NbWMn2 in Fm-3m | MACE-MPA-0 (machine-learned potential) | modulus of rigidity (Hill average) 86.74 GPa | Hill-averaged Young's modulus 234.5 GPa | elastic stiffness c11 404.1 GPa | elastic stiffness c12 192.9 GPa | elastic stiffness c44 76.03 GPa | Hill-averaged Poisson ratio 0.352
CsCl-type UAs | r2SCAN meta-GGA (remark: doubtful) | modulus of rigidity (Hill average) 38.98 GPa | Hill-averaged Young's modulus 104.0 GPa | elastic stiffness c11 194.1 GPa | elastic stiffness c12 59.33 GPa | elastic stiffness c44 26.56 GPa | Hill-averaged Poisson ratio 0.334
SnSi5 in Imm2, No. 44 | DFT (PBEsol) | modulus of rigidity (Hill average) 51.92 GPa | Hill-averaged Young's modulus 128.5 GPa | Hill-averaged Poisson ratio 0.238 | empirical-model Hv 7.840 GPa | longitudinal wave speed c_L in a polycrystal 6.813 km/s
La4PtNi2Pd in Pmm2 | PET-OMat-S (machine-learned potential) | modulus of rigidity (Hill average) 12.49 GPa | Hill-averaged Young's modulus 35.17 GPa | highest Γ-point phonon frequency of the simulation cell 120.7 cm⁻¹ | La4PtPd3–La4PtNi3 mixing energy (Pmm2 endmembers as reference) 8.059 meV per atom | Hill-averaged Poisson ratio 0.408 | longitudinal wave speed c_L in a polycrystal 3.117 km/s
Mg6SnSiNF in F-43m | r2SCAN meta-GGA | modulus of rigidity (Hill average) 46.00 GPa | Hill-averaged Young's modulus 113.4 GPa | elastic stiffness c11 131.0 GPa | elastic stiffness c12 40.32 GPa | elastic stiffness c44 46.45 GPa | Hill-averaged Poisson ratio 0.232
Al2Cd2Se5 in P-3m1, No. 164 | DFT-LDA | modulus of rigidity (Hill average) 19.50 GPa | Hill-averaged Young's modulus 50.74 GPa | elastic stiffness c11 90.49 GPa | elastic stiffness c12 40.27 GPa | elastic stiffness c13 21.39 GPa
Bi6OsO12 in R-3, No. 148 | CHGNet 0.3.0 (machine-learned potential) | modulus of rigidity (Hill average) 27.13 GPa | Hill-averaged Young's modulus 72.64 GPa | elastic stiffness c11 107.3 GPa | elastic stiffness c12 56.36 GPa | elastic stiffness c13 51.84 GPa | elastic stiffness c33 145.8 GPa
HfSi2O6 in C2/c, No. 15 | DFT (PBEsol) | modulus of rigidity (Hill average) 56.72 GPa | Hill-averaged Young's modulus 142.7 GPa | Hill-averaged Poisson ratio 0.258